Simulation summary

## Cmcm V2B3(010) on P63/mmc MoTe2(0001)
r2SCAN+rVV10 results
remark: this method failed a lab check: work of separation
W_sep: 1.72 J/m2

## Mo3Ir (Pm-3n), Li substituting for Ir, 1 in 8
HISS results
density of states within about 0.4 eV of the Fermi energy: 0.760 states/eV per atom

## AlZnON (Pca21)
Boltzmann equation in the hybrid HSE06 results
HSE06 BTE fraction of phonon thermal conductivity arising from intermode tunneling at 300 K: 0.79 %
κ_L,max/κ_L,min at 300 K (HSE06, BTE): 1.31
lowest directional lattice thermal conductivity at 300 K from the Boltzmann transport equation with HSE06: 24.74 W/mK
average phonon broadening relative to mode frequency at 300 K from the BTE with the HSE06 hybrid functional: 0.82 %
average κ_L at 300 K (HSE06, BTE): 28.61 W/mK
HSE06 mean lattice thermal conductivity κ_lat at 300 K including boundary scattering in 20 nm grains: 5.2 W/mK

## Rh2RuSc3 (P4/mmm)
r2SCAN results
ħω_p: 5.05 eV
rms Fermi velocity ⟨v_F²⟩^(1/2): 6.36 ×10⁵ m/s
resistivity–mean free path product (ρλ): 13.5 ×10⁻¹⁶ Ω m²
ω_p,min: 4.98 eV
maximum plasma frequency: 5.17 eV
ρλ product along the best axis: 13.2 ×10⁻¹⁶ Ω m²

## GaF3(11-20) (R-3c) deposited on TeO3(11-20) (R-3c)
r2SCAN+rVV10 results
W_sep: 2.28 J/m2
shortest nearest-neighbour distance across the interface: 1.86 Å
interfacial dipole: 0.208 eV

## InIrS (Pmn21)
SOGGA results
bulk modulus B_0: 140 GPa

## FeK2F5 (P4/mmm)
PET-OMat-S (machine-learned potential) results
highest phonon frequency at q = 0 for the cell used in the calculation: 530.3 1/cm

## PuSe2O6 (P21/c)
r2SCAN+U results
magnetic polarization J: 0.35 T

## C9H14O3 (P-1)
r2SCAN+rVV10 results
electron effective mass m*: 3.40 m_0

## InY3S (Pnma)
r2SCAN+rVV10 results
cohesive energy per atom: 4.99 eV/atom
density: 5.29 g/cm^3

## InY3O6 (R-3), Zr substitutional on Y (Zr_Y), growth conditions most conducive to defect formation
r2SCAN with HSE06 band edges results
formation energy with the Fermi level at midgap: -0.16 eV

## La3AgAl3Ge2 (P31m), neutral Ge-on-Al antisite, 27-atom cell, from the pure elements
LDA results
remark: doubtful: it includes the strain energy of another functional's geometry
defect formation energy: -0.06 eV

## Sr3Ga3Ge2TaO14 (P321)
r2SCAN results
largest phonon frequency in the Brillouin zone: 836 1/cm
highest LO phonon frequency at Γ: 833 1/cm
average phonon frequency ⟨ω⟩: 360 1/cm
first-moment Debye temperature: 691 K
largest gap in the phonon spectrum: 40 1/cm
zero-point energy: 66.9 meV/atom

## NaLi2AcP2 (P-3m1), +1.6% uniaxial strain along [0001]
r2SCAN results
median optical transition energy: 4.353 eV

## BaNi6As2 (P4/mmm)
r2SCAN results
interband ε_2 at 0.5 eV: 60
interband ε_2 at 0.75 eV: 54
interband ε_2 at 1 eV: 39
interband ε_2 at 1.25 eV: 25
interband ε_2 at 1.5 eV: 21
interband ε_2 at 2 eV: 15

## CuZn(110)–TiO2-terminated SrTiO3(001) interface
r2SCAN+rVV10 results
remark: this method failed a lab check: a work of adhesion's change between two substrates
W_sep: 0.91 J/m2
work of adhesion (capped at twice the metal surface energy): 0.91 J/m2
contact angle: 116 °